r2SCAN meta-GGA predicts that HgTiMoO6 in P3 has an electron effective mass m* of 1.20 m₀.
AK13 predicts that NaAg3HfTe4 in P-43m, No. 215 has an electron effective mass m* of 1.82 m₀.
r2SCAN meta-GGA gives Ra3Y2MoO9 in P-3m1, No. 164 an electron effective mass m* of 1.40 m₀.
r²SCAN+U predicts that Al2CrO5 in Cmcm, No. 63 has an electron effective mass m* of 9.20 m₀.
r²SCAN+rVV10 predicts that Ca4BiI5 in C2/m, No. 12 has an electron effective mass m* of 0.47 m₀.
DFT (PBEsol) gives BaGe2O3 in Imma an electron effective mass m* of 0.36 m₀.
r²SCAN+rVV10 predicts that C6H10Br4FeN2 in P2_1/m, No. 11 has an electron effective mass m* of 9.10 m₀.
rev-vdW-DF2 gives YTlSe3 in R3m, No. 160 an electron effective mass m* of 0.27 m₀.
r2SCAN meta-GGA predicts that RaMn2P2 in I4/mmm, No. 139 has an electron effective mass m* of 0.42 m₀.
r2SCAN meta-GGA gives Mn2IrS4 in P4_122, No. 91 an electron effective mass m* of 1.90 m₀.
r²SCAN+rVV10 predicts that K3USb2Se6 in C2/m, No. 12 has an electron effective mass m* of 0.73 m₀.
r2SCAN meta-GGA gives LiBaAgSiS4 in I-4, No. 82 an electron effective mass m* of 0.49 m₀.
r2SCAN meta-GGA gives Na2BeGe2O6 in Fdd2 an electron effective mass m* of 0.46 m₀.
r²SCAN+rVV10 predicts that Tl2SiSe3 in P-1, No. 2 has an electron effective mass m* of 0.47 m₀.
r²SCAN+rVV10 gives GdInCl6 in C2, No. 5 an electron effective mass m* of 50.00 m₀.
r²SCAN+rVV10 gives KUS3 in Pm-3m, No. 221 an electron effective mass m* of 3.40 m₀.
r²SCAN+rVV10 predicts that CsRbAgP in P21/m has an electron effective mass m* of 0.39 m₀.
r2SCAN meta-GGA predicts that Cs4MgCdPb2 in C2/m, No. 12 has an electron effective mass m* of 0.50 m₀.
r2SCAN meta-GGA gives K2ZrSi2O7 in P2_1/c, No. 14 an electron effective mass m* of 2.10 m₀.
DFT (PBEsol) predicts that Bi2Si3O9 in P6_3/m, No. 176 has an electron effective mass m* of 0.83 m₀.
r²SCAN+rVV10 gives C4H7InO5 in Cmcm, No. 63 an electron effective mass m* of 0.82 m₀.
r²SCAN+D3(BJ) predicts that K3AuO2 in Ibam, No. 72 has an electron effective mass m* of 1.02 m₀.
PBEsol+D3(BJ)+SOC gives silicon disulfide in I4/mcm, No. 140 an electron effective mass m* of 0.79 m₀.
r²SCAN+rVV10 gives Ag4IBr2Cl in I-42m, No. 121 an electron effective mass m* of 0.25 m₀.
r²SCAN+rVV10 gives C14H16Cl2N4O4 in C2/c, No. 15 an electron effective mass m* of 6.50 m₀.
DFT (PBEsol) gives cesium dichlorobromide in P6_3/mmc, No. 194 (+3% biaxial strain parallel to (0001)) an electron effective mass m* of 1.97 m₀.
r²SCAN+rVV10 predicts that KAsS3 in P2_1, No. 4 has an electron effective mass m* of 0.69 m₀.
r²SCAN+D3(BJ)-ATM gives RhClBr2 in C2/m, No. 12 an electron effective mass m* of 1.26 m₀.
HLE16 gives In2Ga3P3As2 in R3m, No. 160 an electron effective mass m* of 0.07 m₀.
DFT (PBEsol) predicts that Na2PtC6N6 in P-31m (+0.5% biaxial strain in the (0001) plane) has an electron effective mass m* of 3.01 m₀.
r2SCAN meta-GGA gives Mg2VO3(PO4) in Cm, No. 8 an electron effective mass m* of 11.00 m₀.
r2SCAN meta-GGA predicts that RbH3As4O12 in P1, No. 1 has an electron effective mass m* of 0.58 m₀.